- Ru3MoTa2Si3 [Amm2, #38]: rev-vdW-DF2 unit cell volume (18 atoms) 261.0 Å³, volume per atom 14.50 Å³